Computed values

Formula & Symmetry & Theory & Heat capacity at 50 K and constant volume [J/(mol K)] & Heat capacity at 100 K and constant volume [J/(mol K)] & Heat capacity at 200 K and constant volume [J/(mol K)] & Heat capacity at 298 K and constant volume [J/(mol K)] & Heat capacity at 600 K and constant volume [J/(mol K)] & Heat capacity at 1000 K and constant volume [J/(mol K)] \\
\hline
SnSb2Te4 & R-3m & r²SCAN+rVV10 & 109.2 & 152.6 & 168.7 & 172.2 & 173.6 & 174.3 \\